tetragonal ScZrPdIn [P4mm]
functional: r2SCAN meta-GGA
V_zz(In): -10.3 ×10²¹ V/m²
indium electric field gradient (EFG) asymmetry parameter: 0.00
magnitude of the In quadrupole coupling constant: 193 MHz
highest In NQR frequency: 32.1 MHz

rhombohedral ZnCrTi(PO4)3 [R3c]
functional: r²SCAN+U
V_zz(Zn): -2.42 ×10²¹ V/m²
zinc electric field gradient (EFG) asymmetry parameter: 0.00
magnitude of the Zn quadrupole coupling constant: 7.14 MHz
highest Zn NQR frequency: 2.14 MHz
V_zz(Cr): 0.69 ×10²¹ V/m²
chromium electric field gradient (EFG) asymmetry parameter: 0.00

cubic Sr2Ca6IrAg [Fm-3m]
functional: r2SCAN meta-GGA
V_zz(Ag): 0.00 ×10²¹ V/m²

Y2CuAu3Si4 [P-4m2]
functional: r2SCAN meta-GGA
V_zz(Y): 3.54 ×10²¹ V/m²
yttrium electric field gradient (EFG) asymmetry parameter: 0.21
V_zz(Cu): -1.84 ×10²¹ V/m²
copper electric field gradient (EFG) asymmetry parameter: 0.00
magnitude of the Cu quadrupole coupling constant: 9.80 MHz
highest Cu NQR frequency: 4.90 MHz

tetragonal LaMnRuAs2 [I-4m2]
functional: r2SCAN meta-GGA
V_zz(As): -6.05 ×10²¹ V/m²
arsenic electric field gradient (EFG) asymmetry parameter: 0.57
magnitude of the As quadrupole coupling constant: 45.5 MHz
highest As NQR frequency: 24.0 MHz

monoclinic Ag4ScF7 [C2/m]
functional: r2SCAN meta-GGA
V_zz(Sc): 2.27 ×10²¹ V/m²
scandium electric field gradient (EFG) asymmetry parameter: 0.45
magnitude of the Sc quadrupole coupling constant: 12.1 MHz
highest Sc NQR frequency: 2.54 MHz

orthorhombic CsKMgH4 [Cmcm]
functional: r2SCAN meta-GGA
V_zz(Cs): 2.16 ×10²¹ V/m²
cesium electric field gradient (EFG) asymmetry parameter: 0.85
magnitude of the Cs quadrupole coupling constant: 0.179 MHz
highest Cs NQR frequency: 0.035 MHz
V_zz(K): 0.83 ×10²¹ V/m²
potassium electric field gradient (EFG) asymmetry parameter: 0.31

tetragonal SrSc4Mg5 [P4/mmm]
functional: r2SCAN meta-GGA
V_zz(Sr): -5.36 ×10²¹ V/m²
strontium electric field gradient (EFG) asymmetry parameter: 0.01
magnitude of the Sr quadrupole coupling constant: 39.5 MHz
highest Sr NQR frequency: 6.59 MHz

monoclinic InSbF4 [P2_1/c]
functional: r²SCAN+rVV10
V_zz(In): -5.19 ×10²¹ V/m²
indium electric field gradient (EFG) asymmetry parameter: 0.97
magnitude of the In quadrupole coupling constant: 96.8 MHz
highest In NQR frequency: 14.8 MHz
V_zz(Sb): -34.4 ×10²¹ V/m²
antimony electric field gradient (EFG) asymmetry parameter: 0.11

orthorhombic La4AgAu3 [Pmm2]
functional: r2SCAN meta-GGA
V_zz(Ag): 7.50 ×10²¹ V/m²
silver electric field gradient (EFG) asymmetry parameter: 0.16

monoclinic Rb3Np2ZrSe6 [C2/m]
functional: r²SCAN+rVV10
V_zz(Zr): 3.97 ×10²¹ V/m²
zirconium electric field gradient (EFG) asymmetry parameter: 0.36
magnitude of the Zr quadrupole coupling constant: 16.9 MHz
highest Zr NQR frequency: 4.94 MHz

tetragonal Ba2LuUO6 [I4/m]
functional: r²SCAN+U
V_zz(Ba): -8.52 ×10²¹ V/m²
barium electric field gradient (EFG) asymmetry parameter: 0.00
magnitude of the Ba quadrupole coupling constant: 48.6 MHz
highest Ba NQR frequency: 24.3 MHz
V_zz(Lu): -0.15 ×10²¹ V/m²
lutetium electric field gradient (EFG) asymmetry parameter: 0.01

Li4Cr2Si3O10 [C2/c]
functional: r²SCAN+U
V_zz(Cr): 5.06 ×10²¹ V/m²
chromium electric field gradient (EFG) asymmetry parameter: 0.58
magnitude of the Cr quadrupole coupling constant: 18.4 MHz
highest Cr NQR frequency: 9.67 MHz

monoclinic K2AcPu3O12 [C2/m]
functional: r²SCAN+U
V_zz(K): -0.41 ×10²¹ V/m²
potassium electric field gradient (EFG) asymmetry parameter: 0.14
magnitude of the K quadrupole coupling constant: 0.603 MHz
highest K NQR frequency: 0.303 MHz
V_zz(Ac): -26.7 ×10²¹ V/m²
actinium electric field gradient (EFG) asymmetry parameter: 0.17

triclinic C11H8ClN5O7 [P-1]
functional: r²SCAN+rVV10
V_zz(Cl): 36.9 ×10²¹ V/m²
chlorine electric field gradient (EFG) asymmetry parameter: 0.11
magnitude of the Cl quadrupole coupling constant: 72.9 MHz
highest Cl NQR frequency: 36.5 MHz

Y6In2O [Fm-3m]
functional: r2SCAN meta-GGA
V_zz(Y): -5.25 ×10²¹ V/m²
yttrium electric field gradient (EFG) asymmetry parameter: 0.00
V_zz(In): 0.00 ×10²¹ V/m²
V_zz(O): 0.00 ×10²¹ V/m²

monoclinic KLiBaBr4 [P2_1/m]
functional: r²SCAN+rVV10
V_zz(K): -1.09 ×10²¹ V/m²
potassium electric field gradient (EFG) asymmetry parameter: 0.50
magnitude of the K quadrupole coupling constant: 1.59 MHz
highest K NQR frequency: 0.827 MHz
V_zz(Li): -0.034 ×10²¹ V/m²
lithium electric field gradient (EFG) asymmetry parameter: 0.35

Rh4InGa3 [I4/mmm]
functional: r2SCAN meta-GGA
V_zz(Rh): 1.96 ×10²¹ V/m²
rhodium electric field gradient (EFG) asymmetry parameter: 0.44
V_zz(In): -3.37 ×10²¹ V/m²
indium electric field gradient (EFG) asymmetry parameter: 0.00
magnitude of the In quadrupole coupling constant: 62.9 MHz
highest In NQR frequency: 10.5 MHz

monoclinic CuAgZn [C2/m]
functional: r2SCAN meta-GGA
V_zz(Zn): 1.05 ×10²¹ V/m²
zinc electric field gradient (EFG) asymmetry parameter: 0.50
magnitude of the Zn quadrupole coupling constant: 3.09 MHz
highest Zn NQR frequency: 0.887 MHz

monoclinic Y2Pt3Al9 [C2/c]
functional: r2SCAN meta-GGA
V_zz(Y): -1.55 ×10²¹ V/m²
yttrium electric field gradient (EFG) asymmetry parameter: 0.27

triclinic C15H14O5S [P-1]
functional: r²SCAN+rVV10
V_zz(S): 8.46 ×10²¹ V/m²
sulfur electric field gradient (EFG) asymmetry parameter: 0.20
magnitude of the S quadrupole coupling constant: 14.2 MHz
highest S NQR frequency: 7.15 MHz

tetragonal Pd8As [I4/mmm]
functional: r2SCAN meta-GGA
V_zz(As): 1.20 ×10²¹ V/m²
arsenic electric field gradient (EFG) asymmetry parameter: 0.00
magnitude of the As quadrupole coupling constant: 9.01 MHz
highest As NQR frequency: 4.51 MHz

orthorhombic La4PdTe3 [Cmmm]
functional: r²SCAN+rVV10
V_zz(Pd): -14.5 ×10²¹ V/m²
palladium electric field gradient (EFG) asymmetry parameter: 0.24
magnitude of the Pd quadrupole coupling constant: 231 MHz
highest Pd NQR frequency: 68.4 MHz

Pt2RhO6 [C2/m]
functional: r²SCAN+rVV10
V_zz(Rh): 10.4 ×10²¹ V/m²
rhodium electric field gradient (EFG) asymmetry parameter: 0.62

monoclinic KGdW2O8 (potassium gadolinium tungstate) [C2/c]
functional: r2SCAN meta-GGA
V_zz(K): -2.12 ×10²¹ V/m²
potassium electric field gradient (EFG) asymmetry parameter: 0.34
magnitude of the K quadrupole coupling constant: 3.09 MHz
highest K NQR frequency: 1.57 MHz
V_zz(Gd): -5.92 ×10²¹ V/m²
gadolinium electric field gradient (EFG) asymmetry parameter: 0.55

tetragonal ZrCuSi [I4/mmm]
functional: r2SCAN meta-GGA
V_zz(Zr): 0.26 ×10²¹ V/m²
zirconium electric field gradient (EFG) asymmetry parameter: 0.00
magnitude of the Zr quadrupole coupling constant: 1.12 MHz
highest Zr NQR frequency: 0.335 MHz
V_zz(Cu): 1.79 ×10²¹ V/m²
copper electric field gradient (EFG) asymmetry parameter: 0.38

orthorhombic CsCuPuTe3 [Cmcm]
functional: r²SCAN+rVV10
V_zz(Cs): 3.93 ×10²¹ V/m²
cesium electric field gradient (EFG) asymmetry parameter: 0.76
magnitude of the Cs quadrupole coupling constant: 0.326 MHz
highest Cs NQR frequency: 0.065 MHz
V_zz(Cu): 0.146 ×10²¹ V/m²
copper electric field gradient (EFG) asymmetry parameter: 0.37

CaLa2MgRu [P4/mmm]
functional: r2SCAN meta-GGA
V_zz(Ca): -1.00 ×10²¹ V/m²
calcium electric field gradient (EFG) asymmetry parameter: 0.00
magnitude of the Ca quadrupole coupling constant: 0.982 MHz
highest Ca NQR frequency: 0.210 MHz
V_zz(La): 9.62 ×10²¹ V/m²
lanthanum electric field gradient (EFG) asymmetry parameter: 0.61

elpasolite Cs2NaLaCl6 [Fm-3m]
functional: r²SCAN+rVV10
V_zz(Cs): 0.00 ×10²¹ V/m²
V_zz(Na): 0.00 ×10²¹ V/m²
V_zz(La): 0.00 ×10²¹ V/m²
V_zz(Cl): 1.27 ×10²¹ V/m²
chlorine electric field gradient (EFG) asymmetry parameter: 0.00
magnitude of the Cl quadrupole coupling constant: 2.52 MHz

tetragonal BaCaLaBiO6 [P4_2/nnm]
functional: r2SCAN meta-GGA
V_zz(Ba): -19.2 ×10²¹ V/m²
barium electric field gradient (EFG) asymmetry parameter: 0.30
magnitude of the Ba quadrupole coupling constant: 110 MHz
highest Ba NQR frequency: 55.6 MHz
V_zz(Ca): -0.96 ×10²¹ V/m²
calcium electric field gradient (EFG) asymmetry parameter: 0.49

monoclinic Ba2TlPb [P2_1/m]
functional: r2SCAN meta-GGA
V_zz(Tl): -8.22 ×10²¹ V/m²
thallium electric field gradient (EFG) asymmetry parameter: 0.96
V_zz(Pb): -27.8 ×10²¹ V/m²
lead electric field gradient (EFG) asymmetry parameter: 0.61

orthorhombic TaPd5Pt6 [Immm]
functional: r2SCAN meta-GGA
V_zz(Ta): -5.20 ×10²¹ V/m²
tantalum electric field gradient (EFG) asymmetry parameter: 0.37
magnitude of the Ta quadrupole coupling constant: 398 MHz
highest Ta NQR frequency: 84.2 MHz